With PBEsol0, we obtain for AgCuF6 (P312) a calculated largest energy gap near the Fermi level of 2.961 eV, a calculated occupied-unoccupied gap of 2.961 eV and a largest atomic spin magnetic moment of 1.242 μB. With r2SCAN with HSE06 band edges, we obtain for the point defect V_Y in O4Y2Zn (C2/m) (atomic position 4i: 0.11, 0, 0.45) an acceptor level (0/-) above Ev of 1.20 eV, an acceptor level (0/-) below Ec of 3.43 eV, a triple acceptor level (2-/3-) above Ev of 1.96 eV and a triple acceptor level (2-/3-) below Ec of 2.67 eV. Calculations on AuLaSb2 (P4/nmm) with r2SCAN+rVV10 yield an imaginary part of the dielectric constant due to interband transitions at 0.5 eV of 26, an imaginary part of the dielectric constant due to interband transitions at 0.75 eV of 20, an imaginary part of the dielectric constant due to interband transitions at 1 eV of 14, an imaginary part of the dielectric constant due to interband transitions at 1.25 eV of 14, an imaginary part of the dielectric constant due to interband transitions at 1.5 eV of 16 and an imaginary part of the dielectric constant due to interband transitions at 2 eV of 23. With r2SCAN+rVV10, we obtain for MnNb2S6 (C2/m) (absolute temperature 300 K) a frequency at 50% cumulative lattice thermal conductivity for 100 nm grains of 84 1/cm and a frequency at 90% cumulative lattice thermal conductivity for 100 nm grains of 202 1/cm. With r2SCAN+rVV10 with HSE06 band edges, we obtain for the point defect Fe_Li in AsBa2Li2Sb (P-6m2) (1d (1/3, 2/3, z) with z = 0.5) a zero-phonon line (ZPL) for electron capture at q = +1 of 0.70 eV, a relaxation energy E_rel (electron capture, initial charge +1) of 0.28 eV, an average phonon energy for electron capture in charge state +1 of 17 meV, a lower bound on the HR factor for electron capture at charge +1 of 16.7, a configuration-coordinate crossing-point barrier for electron capture by the +1 charge state of 0.16 eV and a photoluminescence peak energy for radiative recombination of a conduction-band electron with the defect in charge state +1 of 0.43 eV. Calculations on double-layer GaSiTe3 with r2SCAN+rVV10 (remark: this method failed a lab check: work of separation) yield a work of separation W_sep of 0.272 J/m^2. With DFT (r2SCAN), we obtain for F6GeRh (P-1) a single-crystal elastic constant C24 of -13.8 GPa, a single-crystal elastic constant C25 of 13.8 GPa, a single-crystal elastic constant C26 of -2.3 GPa, a single-crystal elastic constant C34 of 13.8 GPa, a single-crystal elastic constant C35 of -7.4 GPa and a single-crystal elastic constant C36 of -3.3 GPa. Calculations on n-type conduction in O3SnTa (C2) with HSE06+SOC yield a Seebeck coefficient at 600 K and a carrier concentration of 1e+18 cm⁻³ of -80 uV/K, a Seebeck coefficient at 600 K and a carrier concentration of 1e+19 cm⁻³ of -128 uV/K and a Seebeck coefficient at 600 K and a carrier concentration of 1e+20 cm⁻³ of -63 uV/K.